{"formula": "CdMn15O4F24", "sg": "Cm", "xc": "r2SCAN+U", "formation energy [eV/atom]": -2.7}